Simulation summary

At the HSE06 level, O_{i} in amorphous Ge33.33O66.67 (⟨…⟩ over sites) (remark: this method missed its lab check; a learned potential made the glass) shows a vertical defect level above Ev, charge state +1 to 0 of 3.93 eV, a vertical trap depth below the conduction band edge for q = +1 → 0 of 1.30 eV, a vertical defect level above Ev, charge state -1 to 0 of 0.51 eV, a vertical trap depth below the conduction band edge for q = -1 → 0 of 4.72 eV, a vertical defect level above Ev, charge state -2 to -1 of 1.39 eV and a vertical trap depth below the conduction band edge for q = -2 → -1 of 3.82 eV.
According to HSE06, C_{N} in amorphous Al50N50 (⟨…⟩ over sites) (remark: this method missed its lab check in oxides; a learned potential made the glass; only 2 of 6 sites gave a value) has a vertical defect level above Ev, charge state 0 to +1 of 0.10 eV and a vertical trap depth below the conduction band edge for q = 0 → +1 of 3.41 eV.
At the HSE06 level, Os on Zr's site in amorphous ZrO2 (mean over sites) (remark: this method missed its lab check; a learned potential made the glass) shows a vertical defect level above Ev, charge state 0 to +1 of 1.65 eV, a vertical trap depth below the conduction band edge for q = 0 → +1 of 3.55 eV, a vertical defect level above Ev, charge state 0 to -1 of 4.26 eV, a vertical trap depth below the conduction band edge for q = 0 → -1 of 0.94 eV, a vertical defect level above Ev, charge state -1 to 0 of 2.24 eV and a vertical trap depth below the conduction band edge for q = -1 → 0 of 2.97 eV.
At the HSE06 level, C_{i} in amorphous Hf16.67O66.67Si16.67 (⟨…⟩ over sites) (remark: this method missed its lab check; a learned potential made the glass; often inside a band) shows a vertical defect level above Ev, charge state 0 to -1 of 5.90 eV and a vertical trap depth below the conduction band edge for q = 0 → -1 of 0.04 eV.